Simulation summary

With r²SCAN+D3(BJ), we obtain for rhombohedral tungsten disulfide (+1% [11-20] uniaxial strain) a strain averaged over the two transverse directions of -0.218 %. With PBEsol+DMFT at 600 K with a fixed double counting, paramagnetic, we obtain for monoclinic IrCoFe2Y2 (#12) (double counting: fixed, kelvin: 600) a band gap of the paramagnetic state from DMFT of 0.0 eV, a mass renormalisation factor within DMFT of 3.20, a γ_DMFT per f.u. of 83.2 mJ/(mol K²), a DMFT long-time local moment along one axis in the paramagnetic state, maximum over sites of 1.70 μB and a largest unscreened (instantaneous) local moment along one axis within DMFT of 2.35 μB. Calculations on monoclinic C10N2SeF6 (#4) with HSE06 hybrid DFT yield a calculated VBM–CBM gap of 2.61 eV. With r2SCAN meta-GGA, we obtain for orthorhombic RhCo2W (#38) a V/N of 12.6 Å3/atom. With r2SCAN meta-GGA, we obtain for tetragonal Cu4Y5La (#123) an enthalpy of formation of -0.16 eV atom⁻¹. Calculations on orthorhombic SnInAuSe3 (#63) with r²SCAN+rVV10 shifted to the HSE06 gap yield a calculated absorption onset energy minus bandgap of 0.12 eV, a lowest photon energy with direct absorption coefficient α_dir ≥ 10 μm⁻¹ of 1.87 eV, an α_dir(589 nm) of 22 per μm and an ideal solar cell efficiency η (thickness L = 0.5 μm, direct absorption) of 17.7 %. With r2SCAN meta-GGA, we obtain for triclinic K3Mo4O13F·3H2O (#2) an enthalpy of formation of -1.90 eV atom⁻¹. Calculations on tetragonal GaNi4Si7 (#121) with r2SCAN meta-GGA yield a bulk elastic modulus of 164 GPa. Calculations on ilmenite-type cadmium titanate (gap: G0W0, wavelength: 633, pitch: 285, height: 316) with r²SCAN with the gap of G0W0@r²SCAN, with independent particles yield a real part of the film's complex refractive index at 633 nm of 2.21 and an imaginary refractive index k of the film at 633 nm of 0.00. With r²SCAN+rVV10, we obtain for orthorhombic silver aluminum telluride (#31) (at 300 kelvin) a lattice thermal conductivity of 1.1 W/m-K, a κ_L (isotopically pure) of 1.1 W/m-K, a lattice thermal conductivity including grain-boundary scattering (100 nm grains) of 0.77 W/m-K, a lattice thermal diffusivity α_L of 0.87 mm²/s, a C_V/V of 1.29 MJ/(m³ K) and an anharmonic linewidth/frequency (heat-capacity-weighted, %) of 5.0. Calculations on ScMoAl (Amm2) with r2SCAN meta-GGA yield an ε″ (interband, 0.5 eV) of 86, an ε″ (interband, 0.75 eV) of 51, an ε″ (interband, 1 eV) of 40, an ε″ (interband, 1.25 eV) of 37, an ε″ (interband, 1.5 eV) of 32 and an ε″ (interband, 2 eV) of 23. With r2SCAN meta-GGA, we obtain for Y4C2PH (Cmcm) a V/N of 17.7 Å3/atom.